First-principles data

## Ba₃MnTc₂O₉ (space group R3̄m)
PBE+U results
magnetic moment: 3.0 μB per formula unit

## HfV₃MoOs (space group R3m)
r2SCAN results
magnetic moment: 0.00 μB per formula unit

## MnInO₂(BO₃) (space group P1̄)
r2SCAN+U results
magnetic moment: 0.00 μB per formula unit

## KVO₃ (potassium metavanadate) (space group Pbcm)
r2SCAN+rVV10 results
magnetic moment: 0.00 μB per formula unit

## Cr₃ReB₂ (space group Pma2)
r2SCAN results
magnetic moment: 0.91 μB per formula unit

## KGaTe2 (space group I-42d)
r2SCAN+rVV10 results
magnetic moment: 0.00 μB per formula unit

## GdTlS₂ (space group R3̄m)
r2SCAN results
remark: other calculations of this phase find no net moment
magnetic moment: 7.0 μB per formula unit

## Au₃Sn (space group I4/mmm)
r2SCAN results
magnetic moment: 0.00 μB per formula unit

## Ga₃Al₅O₁₂ (space group C2/m)
r2SCAN results
magnetic moment: 0.00 μB per formula unit

## Pd₂B (space group P4₂/mnm)
r2SCAN results
magnetic moment: 0.00 μB per formula unit

## SrAg₂ (space group Fd3̄m)
r2SCAN results
magnetic moment: 0.00 μB per formula unit

## SrMg₃GeN₄ (space group Cm)
r2SCANh results
magnetic moment: 0.00 μB per formula unit

## RbIn₅S₈ (space group C2/m)
HSE06 results
magnetic moment: 0.00 μB per formula unit

## ScGaS₂ (space group R3̄m)
r2SCAN results
magnetic moment: 0.00 μB per formula unit

## RbMnPtF₅ (space group Imma)
PBE+U results
magnetic moment: 0.00 μB per formula unit

## Ge2MoO7 (space group I212121)
r2SCAN results
magnetic moment: 0.00 μB per formula unit